{"formula": "HfPd4TiZn2", "sg": "P4/mmm", "xc": "r2SCAN meta-GGA", "energy above hull [meV/atom]": 29, "cohesive energy [eV/atom]": 4.44, "states at Fermi level [per eV per atom]": 0.59, "unenhanced Sommerfeld coefficient [mJ/(mol K²)]": 11.12, "density [g/cm³]": 10.58, "formation energy with spin-orbit coupling [eV/atom]": -0.639}
{"formula": "Au2Ge4La3Rh2", "sg": "Immm", "xc": "r2SCAN meta-GGA", "energy above hull [meV/atom]": 16, "cohesive energy [eV/atom]": 5.05, "states at Fermi level [per eV per atom]": 0.55, "unenhanced Sommerfeld coefficient [mJ/(mol K²)]": 14.2, "density [g/cm³]": 9.21, "formation energy with spin-orbit coupling [eV/atom]": -0.971}
{"formula": "Ge4Pt3Y2Zn", "sg": "P-4m2", "xc": "r2SCAN meta-GGA", "energy above hull [meV/atom]": 18, "cohesive energy [eV/atom]": 5.09, "states at Fermi level [per eV per atom]": 0.27, "unenhanced Sommerfeld coefficient [mJ/(mol K²)]": 6.4, "density [g/cm³]": 10.14, "formation energy with spin-orbit coupling [eV/atom]": -0.847}
{"formula": "BiC2Zr4", "sg": "R-3m", "xc": "r2SCAN meta-GGA", "energy above hull [meV/atom]": 95, "cohesive energy [eV/atom]": 6.46, "states at Fermi level [per eV per atom]": 0.43, "unenhanced Sommerfeld coefficient [mJ/(mol K²)]": 7.14, "density [g/cm³]": 7.75, "formation energy with spin-orbit coupling [eV/atom]": -0.698}
{"formula": "Fe3Ru", "sg": "P4/mmm", "xc": "r2SCAN meta-GGA", "energy above hull [meV/atom]": 16, "cohesive energy [eV/atom]": 5.06, "states at Fermi level [per eV per atom]": 0.70, "unenhanced Sommerfeld coefficient [mJ/(mol K²)]": 6.64, "density [g/cm³]": 8.99}
{"formula": "Ag2CaCl9Cs3", "sg": "P-3m1", "xc": "r2SCAN+rVV10", "energy above hull [meV/atom]": 40, "cohesive energy [eV/atom]": 3.31, "states at Fermi level [per eV per atom]": 0.31, "unenhanced Sommerfeld coefficient [mJ/(mol K²)]": 10.9, "density [g/cm³]": 3.84}
{"formula": "Cu2HfTi", "sg": "Pmmn", "xc": "r2SCAN meta-GGA", "energy above hull [meV/atom]": 55, "cohesive energy [eV/atom]": 4.82, "states at Fermi level [per eV per atom]": 0.54, "unenhanced Sommerfeld coefficient [mJ/(mol K²)]": 5.08, "density [g/cm³]": 9.46, "formation energy with spin-orbit coupling [eV/atom]": -0.110}
{"formula": "Rb3Li2HgF8", "sg": "P-3m1", "xc": "r2SCAN meta-GGA", "energy above hull [meV/atom]": 64, "cohesive energy [eV/atom]": 3.42, "states at Fermi level [per eV per atom]": 0.60, "unenhanced Sommerfeld coefficient [mJ/(mol K²)]": 19.7, "density [g/cm³]": 4.34, "formation energy with spin-orbit coupling [eV/atom]": -2.499}